Calculated properties

Ti2CBi (space group P63/mmc)
functional: r2SCAN
cell volume V: 127.2 Å³
number of formula units Z: 2

NaNbO₂ (space group R3m, rhombohedral)
functional: PET-OMat-S (machine-learned potential)
volume of the conventional unit cell (hexagonal axes, Z = 3): 136.7 Å³
volume per atom: 11.39 Å³

Ge₅Si (space group P3m1, trigonal)
functional: Tersoff (force field)
unit cell volume: 133.0 Å³
number of formula units Z: 1
volume per atom: 22.16 Å³

Hf₄Zr₃N₇ (space group R3̄m, rhombohedral)
functional: MACE-MPA-0 (machine-learned potential)
conventional cell volume (hexagonal axes): 500.3 Å³
number of atoms in the cell: 42

ThNI (space group R3̄m, rhombohedral)
functional: r2SCAN+rVV10
volume of the unit cell (hexagonal axes): 473.0 Å³
number of atoms in the cell: 18

Ba₃LuSb₂O₉ (space group C2/m, monoclinic)
functional: r2SCAN
conventional cell volume (Z = 8): 1781 Å³

NbSe₂ (space group P6₃/mmc, hexagonal)
functional: PBE+D3(BJ)
unit-cell volume: 127.0 Å³
number of atoms in the cell: 6

In₂GaN₃ (space group P3m1, trigonal)
functional: PET-OMat-S+D3(BJ) (machine-learned potential)
unit-cell volume: 86.02 Å³
number of formula units Z: 1